First-principles data

formula, space group, functional, conventional cell volume [Å³], number of formula units Z
Cs2Li3H5, "C2/m, No. 12", PBEsol, 327.2, 2